Calculated properties

- KV2TeO8 in C2/m: DFT-r2SCAN zz component of the K electric-field-gradient tensor in its principal axis system -2.20 ×10²¹ V/m², K quadrupolar asymmetry parameter η_Q 0.31, magnitude of e²qQ/h at the K site 3.20 MHz, max. NQR freq. (K) 1.63 MHz, zz component of the V electric-field-gradient tensor in its principal axis system 2.68 ×10²¹ V/m², V quadrupolar asymmetry parameter η_Q 0.48
- Tl2Cr2SnS6 in P-31m: DFT-r2SCAN zz component of the Tl electric-field-gradient tensor in its principal axis system -12.0 ×10²¹ V/m², Tl quadrupolar asymmetry parameter η_Q 0.01, zz component of the Cr electric-field-gradient tensor in its principal axis system 0.42 ×10²¹ V/m², Cr quadrupolar asymmetry parameter η_Q 0.50, magnitude of e²qQ/h at the Cr site 1.52 MHz, max. NQR freq. (Cr) 0.793 MHz
- La5Cu2Al in I4/mcm: DFT-r2SCAN zz component of the Cu electric-field-gradient tensor in its principal axis system -4.25 ×10²¹ V/m², Cu quadrupolar asymmetry parameter η_Q 0.31, magnitude of e²qQ/h at the Cu site 22.6 MHz, max. NQR freq. (Cu) 11.5 MHz, zz component of the Al electric-field-gradient tensor in its principal axis system -0.22 ×10²¹ V/m², Al quadrupolar asymmetry parameter η_Q 0.00
- TlPbYBr6 in P-31c: r2SCAN+rVV10 zz component of the Tl electric-field-gradient tensor in its principal axis system 1.82 ×10²¹ V/m², Tl quadrupolar asymmetry parameter η_Q 0.00, zz component of the Pb electric-field-gradient tensor in its principal axis system 3.14 ×10²¹ V/m², Pb quadrupolar asymmetry parameter η_Q 0.00, zz component of the Y electric-field-gradient tensor in its principal axis system -0.196 ×10²¹ V/m², Y quadrupolar asymmetry parameter η_Q 0.00
- Y2MgVO6 in C2/m: r2SCAN+U zz component of the V electric-field-gradient tensor in its principal axis system 7.32 ×10²¹ V/m², V quadrupolar asymmetry parameter η_Q 0.13, magnitude of e²qQ/h at the V site 9.21 MHz, max. NQR freq. (V) 1.97 MHz
- ScGa2Al3 in C2/c: DFT-r2SCAN zz component of the Sc electric-field-gradient tensor in its principal axis system -1.26 ×10²¹ V/m², Sc quadrupolar asymmetry parameter η_Q 0.56, magnitude of e²qQ/h at the Sc site 6.71 MHz, max. NQR freq. (Sc) 1.39 MHz, zz component of the Ga electric-field-gradient tensor in its principal axis system 4.43 ×10²¹ V/m², Ga quadrupolar asymmetry parameter η_Q 0.81
- La2ZnHfO6 in R-3: DFT-r2SCAN zz component of the O electric-field-gradient tensor in its principal axis system -1.92 ×10²¹ V/m², O quadrupolar asymmetry parameter η_Q 0.83, magnitude of e²qQ/h at the O site 1.19 MHz, max. NQR freq. (O) 0.323 MHz
- La2Zn in I4/mmm: DFT-r2SCAN zz component of the La electric-field-gradient tensor in its principal axis system 6.20 ×10²¹ V/m², La quadrupolar asymmetry parameter η_Q 0.00, magnitude of e²qQ/h at the La site 30.9 MHz, max. NQR freq. (La) 6.62 MHz, zz component of the Zn electric-field-gradient tensor in its principal axis system -1.29 ×10²¹ V/m², Zn quadrupolar asymmetry parameter η_Q 0.00